Calculated properties

DFT (r2SCAN) gives Ga2MgGeN4 in I-42m, tetragonal a cell volume per atom of 11.6 Å^3/atom.